Calculated properties

[PET-OMAD-S (machine-learned potential)] molybdenum digermanide [P6222, hexagonal], under biaxial strain of -1.5% in the (0001) plane: energy relative to the unstrained cell = 6.613 meV/atom, mean in-plane stress, positive in tension = -4.936 GPa
[r²SCAN] ordered CaS0.5Se0.5 [P4/mmm, tetragonal], under biaxial strain of +0.75% in the (001) plane: energy relative to the unstrained cell = 1.055 meV/atom, mean in-plane stress, positive in tension = 0.997 GPa
[DFT-LDA] AlSiP [P3m1, trigonal], [0001] axis strained uniaxially by -1.5%: energy relative to the unstrained cell = 2.314 meV/atom, uniaxial stress, positive in tension = -2.469 GPa
[PET-OMAD-S (machine-learned potential)] spinel magnesium orthogermanate, [001] axis strained uniaxially by +2.4%: energy relative to the unstrained cell = 3.776 meV/atom, uniaxial stress, positive in tension = 4.897 GPa
[optB88-vdW] CN [Pnnm, orthorhombic], [010] axis strained uniaxially by +0.5%: energy relative to the unstrained cell = 0.184 meV/atom, uniaxial stress, positive in tension = 2.216 GPa
[PET-OMat-S (machine-learned potential)] Cd3Zn3S2Se4 [P3m1], +1.6% uniaxial strain along [1-100]: energy relative to the unstrained cell = 1.105 meV/atom, uniaxial stress, positive in tension = 0.860 GPa
[GGA-PBEsol] strontium dialuminate [C2/c, monoclinic], [010] axis strained uniaxially by +1%: energy relative to the unstrained cell = 0.632 meV/atom, uniaxial stress, positive in tension = 1.560 GPa
[DFT-LDA] alpha-NaFeO2-type SrHfN2 [R-3m], +2% biaxial strain in the (0001) plane: energy relative to the unstrained cell = 13.29 meV/atom, mean in-plane stress, positive in tension = 7.497 GPa
[r2SCAN+rVV10] FeTaO4 [I-4m2], -1.2% biaxial strain in the (001) plane: energy relative to the unstrained cell = 3.602 meV/atom, mean in-plane stress, positive in tension = -3.914 GPa
[r²SCAN] AlB2P2As [Imm2, orthorhombic], +1% (100) biaxial strain, out-of-plane dimension fixed: energy relative to the unstrained cell = 2.958 meV/atom, mean in-plane stress, positive in tension = 3.197 GPa
[r²SCAN] Ti4CoCu8Al3 [P4/mmm, tetragonal], under biaxial strain of -1.6% in the (001) plane (remark: doubtful): energy relative to the unstrained cell = 2.917 meV/atom, mean in-plane stress, positive in tension = -2.271 GPa
[HSE06+D3] O1-nickel dioxide, [1-100] axis strained uniaxially by -1.6%: energy relative to the unstrained cell = 3.052 meV/atom, uniaxial stress, positive in tension = -5.943 GPa